With r2SCAN with the coupling to phonons, we obtain for body-centered cubic niobium a r2SCAN Sommerfeld coefficient of 8.49 mJ/(mol K²). In experiments on it, the Sommerfeld coefficient is 7.8 mJ/(mol K²) (normal state, critically selected value, low-temperature calorimetry). With r2SCAN with the coupling to phonons, we obtain for rock-salt hafnium nitride a r2SCAN Sommerfeld coefficient of 2.75 mJ/(mol K²). Experiment gives it a Sommerfeld coefficient of 2.72 mJ/(mol K²) (nearly stoichiometric composition).